| Formula | Symmetry | Theory | Result |
|---|---|---|---|
| SrSnS2 | P2_1/m | GGA-PBEsol | unit cell volume (8 atoms) 204.9 Å³ |
| Y2TiCu6 | P6/mmm | GGA-PBEsol | unit-cell volume (Z = 1) 141.8 Å³ |
| ReO3-type AlF3 | - | GGA-PBEsol | unit cell volume 46.97 Å³; number of atoms in the cell 4 |
| Cu4CrTe3Se | Cm | GGA-PBEsol | unit cell volume 386.6 Å³; number of atoms in the cell 18 |
| CaNi2Si2 | I4/mmm | MACE-MPA-0 (machine-learned potential) | volume of the conventional unit cell (Z = 2) 155.0 Å³; volume per atom 15.50 Å³ |
| MgCdZn2O4 | I-42m | r²SCAN | volume of the conventional unit cell 205.5 Å³; number of atoms in the cell 16; volume per atom 12.84 Å³ |
| CuCNTe | P6_3mc | WC | unit cell volume (Z = 2) 182.3 Å³ |
| Mg6SnS8 | Fm-3m | TM | unit cell volume 1113 Å³; number of atoms in the cell 60 |